hexagonal MgZnPb in No. 194 / LDA / conventional cell volume: 126.0 Å³ / number of atoms in the cell: 6 / volume per atom: 20.99 Å³
In3Al3N5P in P3m1 / r2SCAN / conventional cell volume (12 atoms): 173.1 Å³
Ta2F in C2/m / r2SCAN / conventional cell volume: 95.69 Å³ / number of formula units Z: 2
monoclinic CuAlMo2Se8 in No. 3 / PBE / conventional cell volume: 248.6 Å³ / number of atoms in the cell: 12
rhombohedral CdHfF6 in No. 148 / PBEsol / conventional cell volume (hexagonal axes, Z = 3): 446.5 Å³
triclinic CaTa3ON5 in No. 1 / HSE06 / conventional cell volume: 121.2 Å³ / number of atoms in the cell: 10
hexagonal Ti3N in No. 182 / LDA / conventional cell volume (8 atoms): 105.2 Å³
PbFCl-type NdSeF / PBEsol / conventional cell volume (6 atoms): 112.1 Å³ / volume per atom: 18.68 Å³
rhombohedral Li3ZnSn in No. 160 / PBEsol / conventional cell volume (hexagonal axes, Z = 3): 243.0 Å³
CaNi2Si2 in I4/mmm / PBE / conventional cell volume (Z = 2): 155.0 Å³
monoclinic K2NaBP2 in No. 12 / MACE-MPA-0 (machine-learned potential) / conventional cell volume: 643.3 Å³ / number of formula units Z: 4
orthorhombic YGaTiO5 in No. 55 / r2SCAN / conventional cell volume: 362.6 Å³ / number of formula units Z: 4
monoclinic InSH in No. 6 / PET-OMAD-S+D3(BJ) (machine-learned potential) (remark: doubtful: it relaxed to a cell whose proportions differ from the given one's by over 8%) / conventional cell volume: 120.0 Å³ / number of atoms in the cell: 6
trigonal MnPtTe2 in No. 164 / MACE-MPA-0 (machine-learned potential) / conventional cell volume: 91.52 Å³ / number of formula units Z: 1
Mg2Zn3CdSe4Te2 in P1 / r2SCAN / conventional cell volume: 322.6 Å³ / number of atoms in the cell: 12 / volume per atom: 26.88 Å³
trigonal ordered NbS0.5Se1.5 in No. 156 / GFN1-xTB (tight binding) / conventional cell volume: 103.2 Å³ / number of atoms in the cell: 6
hexagonal ordered Co2Ge0.5Sn0.5 in No. 187 / MACE-MPA-0 (machine-learned potential) / conventional cell volume (6 atoms): 76.26 Å³
monoclinic K3Rb3H4F2 in No. 5 / r²SCAN+D4+SOC / conventional cell volume: 548.0 Å³ / number of formula units Z: 2
zinc-blende tantalum mononitride / LDA (remark: doubtful) / conventional cell volume (8 atoms): 102.0 Å³
trigonal SrSbAsO6 in No. 162 / PBEsol / conventional cell volume: 245.4 Å³ / number of formula units Z: 2 / volume per atom: 13.64 Å³
A15 Cr3Ge / LDA / conventional cell volume (Z = 2): 89.65 Å³
orthorhombic GeSnS2 in No. 38 / LDA / conventional cell volume: 164.7 Å³ / number of formula units Z: 2 / volume per atom: 20.59 Å³
kotoite-type magnesium orthoborate / BLYP / conventional cell volume (22 atoms): 214.9 Å³
MnSn6 in Cmcm / PBEsol / conventional cell volume: 676.7 Å³ / number of atoms in the cell: 28 / volume per atom: 24.17 Å³
cubic Ti2MoAu in No. 225 / r2SCAN / conventional cell volume: 255.9 Å³ / number of formula units Z: 4 / volume per atom: 15.99 Å³
Si7C in Pmm2 / r2SCAN / conventional cell volume: 138.2 Å³ / number of atoms in the cell: 8
trigonal SnSi5 in No. 164 / r2SCAN / conventional cell volume (12 atoms): 264.5 Å³ / volume per atom: 22.04 Å³
rock-salt magnesia / PBE / conventional cell volume: 78.64 Å³ / number of formula units Z: 4
tetragonal LaPt2Si2 in No. 139 / r2SCAN / conventional cell volume: 183.5 Å³ / number of formula units Z: 2
tetragonal RbErTe4 in No. 125 / r2SCAN / conventional cell volume: 426.0 Å³ / number of atoms in the cell: 12 / volume per atom: 35.50 Å³
rock-salt hafnium monocarbide / MS2 / conventional cell volume: 98.84 Å³ / number of formula units Z: 4 / volume per atom: 12.35 Å³
orthorhombic KAgZrSe3 in No. 63 / PBE / conventional cell volume: 631.7 Å³ / number of formula units Z: 4 / volume per atom: 26.32 Å³